When Bi2Se3 (tetradymite, R-3m) at ambient pressure is measured, the band gap is 0.27 eV (298 K).
Q: What does HSE06+D3 give for Bi2Se3 (#12) (at p = 3 GPa)?
A: The computed band gap is 0.60 eV.

Task: estimate the TASK result for Al3PSb2 (#44) ((001) plane strained biaxially by +1.5%).
Answer: computed smallest direct gap 1.789 eV

Q: What does DFT (r2SCAN) give for Zr2NiAu3Al2 (P3m1)?
A: The electrons per atom (filled shells, Al 3p) is 2.6 and the band centre from the Fermi level (filled shells, Al 3p) is -3.50 eV.

Q: What does r²SCAN with HSE06 band edges give for Li on Mg's site in MgGeAs2 (I-42d) (in the growth that favours it most)?
A: The formation energy with Fermi level in mid gap is 0.51 eV.

Task: estimate the r²SCAN+rVV10 result for a film of titanium digermanide (111) [Fddd] on titanium disilicide (111) [Fddd].
Answer: work of separation 3.25 J/m², shortest distance across 2.53 Å and contact potential -0.118 eV

Q: What does PBE0 give for Tl2O (#164) (constrained to the Cs2O lattice)?
A: The computed smallest direct gap is 1.679 eV.

Task: estimate the DFT (r2SCAN) result for double perovskite Sr2YSbO6 (temp. 300 K).
Answer: median free path (heat carriers) 31 nm, median speed (heat carriers) 3.1 km/s and median lifetime (heat carriers) 8.9 ps

Q: What does r²SCAN+SOC give for electrons in Y4AgBiS8 (R3m)?
A: The highest power factor over relaxation time (with a coefficient of at least 100 microvolt per K, 300 K) is 5.2 ×10¹⁰ W/(m K² s).

Q: What does DFT (PBEsol) give for CoCu2Al2 (#44)?
A: The density of states within about 0.2 eV of the Fermi level is 0.441 states/eV per atom.

Q: What does DFT (PBEsol) give for Y2PdMn3In4 (#115)?
A: The lowest optical phonon at the zone centre (negative if imaginary) is 37.18 cm⁻¹.

Task: estimate the DFT (PBEsol) result for RuAs4 (#2).
Answer: mean electron effective mass 0.39 m_e

Task: estimate the r²SCAN+rVV10 with HSE06 band edges result for CsAuCl3(001) [I4/mmm] grown on zirconia(001) [P4_2/nmc].
Answer: valence offset (film less substrate) 2.56 eV and conduction offset (film less substrate) -2.30 eV

Q: What does DFT (r2SCAN) give for Ba2AgAu7 (#115)?
A: The absorption of a small sphere in water (400 to 700 nm) is 27 μm²/μm³ and the absorption of a small sphere in water (700 to 1350 nm) is 6.1 μm²/μm³.

Task: estimate the DFT (r2SCAN) result for Y2TiSnO7 (Imma).
Answer: bulk over shear modulus 1.83, longitudinal sound speed 7.71 km/s, transverse sound speed 4.34 km/s, mean sound speed 4.83 km/s, Debye temperature 624 K and minimum lattice thermal conductivity 1.7 W/(m K)

Task: estimate the r²SCAN+rVV10 shifted to the HSE06 gap result for RbAs4O6I (#191).
Answer: onset of direct absorption at 1 per μm 4.31 eV, computed onset above band gap 0.68 eV, onset of direct absorption at 10 per μm 4.39 eV, direct absorption at 589 nm 0.00 per μm and efficiency of an ideal solar cell 0.5 μm thick by direct absorption 0.0 %

Q: What does DFT (r2SCAN) give for a neutral calcium-site vacancy (V_Ca) in CaZrIr2 (#123) (periodic cell with 32 atoms)?
A: The density of states within about 0.4 eV of the Fermi level is 0.370 states/eV per atom.

Task: estimate the DFT (r2SCAN) result for a neutral palladium antisite on the gold site (Pd_Au) (site 1 of 2) in La8Ir3PdAu4 (#166) (periodic cell with 32 atoms).
Answer: density of states within about 0.4 eV of the Fermi level 0.552 states/eV per atom

Q: What does DFT (r2SCAN) give for Ca2ZrRh3 (#65)?
A: The electrons per atom (filled shells, Zr 4d) is 2.9, the band centre from the Fermi level (filled shells, Zr 4d) is -2.75 eV, the electrons per atom (filled shells, Rh 4d) is 8.7 and the band centre from the Fermi level (filled shells, Rh 4d) is -2.20 eV.

Task: estimate the DFT (r2SCAN) result for a Hf3CN2(011) slab (#71) (terminated by a half-occupied layer of Hf over N, Hf and C).
Answer: work function 3.09 eV

Q: What does r²SCAN with HSE06 band edges give for the gadolinium/gallium phosphide (110) metal-semiconductor junction (remark: this method failed a lab check: a barrier's change between two contacts on one III–V crystal; this method failed a lab check: a barrier's change between two nitrides or other such compounds on Si or Ge; 4f levels left out)?
A: The electron barrier is 0.99 eV and the hole barrier is 1.25 eV.

Task: estimate the r²SCAN+U+rVV10 result for NiAu2F8 (#5).
Answer: elastic constant (C44) 7.3 GPa, elastic constant (C55) 5.8 GPa, elastic constant (C66) 30.1 GPa, elastic constant (C15) -1.7 GPa, elastic constant (C25) -5.5 GPa and elastic constant (C35) -0.2 GPa

Q: What does r²SCAN+rVV10 give for Y4GeSbTe2 (#10)?
A: The unscreened plasma energy of free electrons is 3.48 eV, the least unscreened plasma energy over polarisations is 3.34 eV, the lowest plasmon is 0.95 eV, the width of clear window above plasmon is 0.19 eV, the sunlight absorbed by an opaque piece is 63 % and the daylight through a 10 nm film is 40 %.

Q: What does DFT (r2SCAN) give for SmGa2 (P6/mmm)?
A: The wavelength (dip in reflectance) is 620 nm and the reflectance (dip in reflectance) is 38 %.

Task: estimate the DFT (r2SCAN) result for SrAl2O(BO3)2 (#155).
Answer: highest polar longitudinal frequency 1408 cm-1

Task: estimate the r²SCAN+rVV10 with HSE06 band edges result for the Bi3Se4(0001) [R-3m]/KAgO(211) [I4/mmm] interface (remark: this method failed a lab check: a barrier's change between two metals on one substrate).
Answer: electron barrier 2.14 eV and hole barrier 0.82 eV

Q: What does DFT (PBEsol) give for Ti2Rh (#227)?
A: The lowest optical phonon at the zone centre (negative if imaginary) is -142.1 cm⁻¹.

Task: estimate the r²SCAN+rVV10 result for C14H12F2N4O4 (#9).
Answer: energy above hull 269 meV/atom, cohesive energy 5.04 eV/atom and density 1.61 g/cm³

Task: estimate the r²SCAN with HSE06 band edges result for a strontium-for-zirconium substitution (Sr_Zr) in tetragonal ZrO2 (remark: further charges may be stable).
Answer: transition level above valence band (0/-2) 1.11 eV and transition level below conduction band (0/-2) 4.60 eV

Q: What does r²SCAN+U give for Zn3Fe8GaO16 (#6)?
A: The elastic constant (C44) is 93.6 GPa, the elastic constant (C55) is 89.2 GPa, the elastic constant (C66) is 53.6 GPa, the elastic constant (C15) is -0.7 GPa, the elastic constant (C25) is -0.9 GPa and the elastic constant (C35) is -3.2 GPa.

Task: estimate the r²SCAN+rVV10 result for Y8InSb3Te4 (#166).
Answer: wavelength (dip in reflectance) 690 nm and reflectance (dip in reflectance) 27 %

Q: What does DFT (r2SCAN) give for BaLa2Pt3Sn3 (#155)?
A: The volume is 26.5 Å³/atom.

Q: What does DFT (r2SCAN) give for Mg3IrO6 (R-3)?
A: The Curie temperature is 127 K, the mean field temperature is 171 K, the Curie Weiss temperature is -222 K and the magnon bandwidth is 33 meV.